Computed values

Compound	Space group	System	Theory	Electronic DOS in a window of about ±0.2 eV centered on the Fermi energy [states/eV per atom]
VPd2Ag	P4/mmm	(110) facet, 9.8 Å thick layer	hybrid DFT (HSE06)	0.546